Computed values

Ba2 Li3 N4 Nb1 (space group C2/c, monoclinic) by DFT-r2SCAN => unit cell volume (40 atoms) 615.6 Å³
Al1 Ni1 (space group P-6m2, hexagonal) by EAM (force field) (remark: doubtful: it relaxed to a cell whose proportions differ from the given one's by over 8%) => unit cell volume (Z = 1) 27.31 Å³
La₂Hf₂O₇ pyrochlore by DFT-HSE06 => unit cell volume (Z = 8) 1247 Å³, volume per atom 14.17 Å³
kagome FeGe by MACE-MPA-0 (a learned potential that was trained on PBE), at its own relaxed structure and not DFT's => unit cell volume 85.14 Å³, number of formula units Z 3
Ba4SrCaO6 (space group C2/m) by DFT-r2SCAN => unit cell volume (24 atoms) 463.5 Å³
Pt7 Rh7 Ru2 Ta4 (space group P4/mmm, tetragonal) by DFT-r2SCAN => unit cell volume 592.0 Å³, number of formula units Z 2
Hf1 S3 Se1 Ti1 (space group P3m1, trigonal) by rVV10 => unit cell volume 132.0 Å³, number of formula units Z 1, volume per atom 22.00 Å³
Mg1 O3 Ti1 (space group P4mm, tetragonal) by DFT-r2SCAN => unit cell volume 61.99 Å³, number of formula units Z 1, volume per atom 12.40 Å³